Crystal  Space group  Method  Remark  Result
ZrMnSrN3  #11  r2SCAN shifted to the HSE06 gap  -  computed onset above band gap 0.78 eV; onset of direct absorption at 10 per μm 2.16 eV; direct absorption at 589 nm 5.1 per μm; efficiency of an ideal solar cell 0.5 μm thick by direct absorption 18.2 %
AgTeBr  #11  r2SCAN+rVV10 shifted to the HSE06 gap  -  computed onset above band gap 0.73 eV; onset of direct absorption at 10 per μm 2.15 eV; direct absorption at 589 nm 8.5 per μm; efficiency of an ideal solar cell 0.5 μm thick by direct absorption 14.8 %
Co2Sr2O5  #123  r2SCAN+U shifted to the HSE06 gap  -  computed onset above band gap 0.31 eV; onset of direct absorption at 10 per μm 3.56 eV; direct absorption at 589 nm 0.00 per μm; efficiency of an ideal solar cell 0.5 μm thick by direct absorption 5.8 %
Ni3Mn2NbP6O24  #1  r2SCAN+U shifted to the HSE06 gap  -  computed onset above band gap 0.09 eV; onset of direct absorption at 10 per μm 0.83 eV; direct absorption at 589 nm 13 per μm; efficiency of an ideal solar cell 0.5 μm thick by direct absorption 21.4 %
WCrO4  #65  r2SCAN+U shifted to the HSE06 gap  -  computed onset above band gap 1.57 eV; onset of direct absorption at 10 per μm 3.17 eV; direct absorption at 589 nm 0.80 per μm; efficiency of an ideal solar cell 0.5 μm thick by direct absorption 3.6 %
PuOBr2  #71  r2SCAN+rVV10 shifted to the HSE06 gap  -  computed onset above band gap 0.64 eV; onset of direct absorption at 10 per μm 3.14 eV; direct absorption at 589 nm 0.00 per μm; efficiency of an ideal solar cell 0.5 μm thick by direct absorption 5.3 %
TcAgCsBr6  #149  r2SCAN+rVV10 shifted to the HSE06 gap  -  computed onset above band gap 0.01 eV; onset of direct absorption at 10 per μm 2.31 eV; direct absorption at 589 nm 0.00 per μm; efficiency of an ideal solar cell 0.5 μm thick by direct absorption 12.8 %
RbAg2CuSe2  Pnnm  r2SCAN+rVV10 shifted to the HSE06 gap  -  computed onset above band gap 0.60 eV; onset of direct absorption at 10 per μm 2.14 eV; direct absorption at 589 nm 8.5 per μm; efficiency of an ideal solar cell 0.5 μm thick by direct absorption 15.0 %
IrEr7I12  #148  r2SCAN+rVV10 shifted to the HSE06 gap  4f levels left out  computed onset above band gap 0.14 eV; onset of direct absorption at 10 per μm 1.22 eV; direct absorption at 589 nm 5.4 per μm; efficiency of an ideal solar cell 0.5 μm thick by direct absorption 19.9 %
ZrMgNa2S4  #10  r2SCAN shifted to the HSE06 gap  -  computed onset above band gap 0.10 eV; onset of direct absorption at 10 per μm 3.32 eV; direct absorption at 589 nm 1.1 per μm; efficiency of an ideal solar cell 0.5 μm thick by direct absorption 18.4 %
Tl3Nd2YTe6  C2/m  r2SCAN+rVV10 shifted to the HSE06 gap  4f levels left out  computed onset above band gap 1.28 eV; onset of direct absorption at 10 per μm 2.77 eV; direct absorption at 589 nm 0.12 per μm; efficiency of an ideal solar cell 0.5 μm thick by direct absorption 6.1 %
AlGeP  #156  r2SCAN shifted to the HSE06 gap  -  computed onset above band gap 0.51 eV; onset of direct absorption at 10 per μm 2.87 eV; direct absorption at 589 nm 3.4 per μm; efficiency of an ideal solar cell 0.5 μm thick by direct absorption 17.1 %
TiOCl  #59  r2SCAN+U+rVV10 shifted to the HSE06 gap  -  computed onset above band gap 0.71 eV; onset of direct absorption at 10 per μm 4.73 eV; direct absorption at 589 nm 0.00 per μm; efficiency of an ideal solar cell 0.5 μm thick by direct absorption 4.1 %
AuYOSe  #67  r2SCAN shifted to the HSE06 gap  -  computed onset above band gap 0.69 eV; onset of direct absorption at 10 per μm 2.07 eV; efficiency of an ideal solar cell 0.5 μm thick by direct absorption 18.3 %
BiTeCl  #186  r2SCAN+rVV10 shifted to the HSE06 gap  -  computed onset above band gap 0.31 eV; onset of direct absorption at 10 per μm 2.69 eV; direct absorption at 589 nm 0.95 per μm; efficiency of an ideal solar cell 0.5 μm thick by direct absorption 18.9 %
Ca2BiSbO6  P21/m  r2SCAN shifted to the HSE06 gap  -  computed onset above band gap 1.39 eV; onset of direct absorption at 10 per μm 3.37 eV; direct absorption at 589 nm 0.033 per μm; efficiency of an ideal solar cell 0.5 μm thick by direct absorption 2.5 %